Compound; Space group; Case; Functional; Remark; (+3/+4) thermodynamic transition level above the valence band edge [eV]; (+3/+4) thermodynamic transition level below the conduction band edge [eV]; (+1/+2) thermodynamic transition level above the valence band edge [eV]; (+1/+2) thermodynamic transition level below the conduction band edge [eV]
CaHfS3; Pnma, #62; native Hf interstitial; r²SCAN with HSE06 band edges; further charges may be stable; 1.57; 0.77; 2.13; 0.21